Calculated properties

compound; symmetry; case; theory; remark; result
MgZnTeSe; R3m; Pm on Zn's site; r2SCAN+rVV10 with HSE06 band edges; "further charges may be stable; 4f levels left out"; "(+1/−1) transition level above the valence band 2.12 eV; (+1/−1) transition level below the conduction band 0.42 eV"
cobalt(III) sulfate; P-1, #2; -; r2SCAN+U; -; magnetic moment 0.00 μB per atom
InNbO4; P21212; -; GW (G₀W₀@r2SCAN); -; calculated lowest direct band-gap energy E_dir 3.700 eV
CsHSeO4; P21/c; electrons; r2SCAN + spin-orbit coupling; -; "S (300 K, doping 1e+18 cm⁻³) -426 μV/K; S (300 K, doping 1e+19 cm⁻³) -234 μV/K; S (300 K, doping 1e+20 cm⁻³) -80 μV/K"
bixbyite indium oxide; -; migration of the Br interstitial, charge state +1; DFT (r2SCAN); -; energy barrier for three-dimensional migration 1.11 eV
Cr2S2ICl; Pmm2, #25; -; r2SCAN+rVV10; -; "in-plane effective mass of holes 0.87 m_e; m*_DOS,h 1.7 m_e; valence band effective density of states Nv at 300 K 5.3e+19 cm^-3; splitting between the top valence band and the next same-spin band 0.00 eV; magnitude of the VBM offset between spin channels 0.02 eV"
Na3PaF8; I4/mmm; -; DFT (r2SCAN); -; "convex hull distance ΔE_hull 0.0 meV per atom; cohesive energy per atom 5.00 eV per atom; ρ 4.72 g cm⁻³; ΔEf with SOC -3.620 eV per atom"
Rb2NaFeO4; C2, #5; -; r2SCAN+U shifted to the HSE06 gap; -; "refractive index in the long-wavelength limit 1.83; high-frequency dielectric constant 3.37; refractive index n (λ = 589 nm) 1.94; zero-frequency electronic birefringence Δn(0) 0.145; birefringence Δn at 589 nm 0.186; photon energy at which the direct absorption coefficient reaches 1 μm⁻¹ 2.35 eV"
Ba2Cu2VF12; P-1, #2; -; r2SCAN+U; -; compression modulus 57 GPa
Sr2Mg5As3N2; I4/mmm, #139; -; DFT (r2SCAN); -; "ε″ (interband, 3 eV) 5.5; ε″ (interband, 5 eV) 8.7"
BaPd; Cmcm, #63; (001) slab, outermost layer a half-occupied layer of BaPd, subsurface BaPd; DFT (r2SCAN); -; mean in-plane tensile surface stress 0.5 N/m
cubic quadruple perovskite SrMn7O12; -; -; r2SCAN+U; -; "ε″ (interband, 3 eV) 1.9; ε″ (interband, 5 eV) 6.7"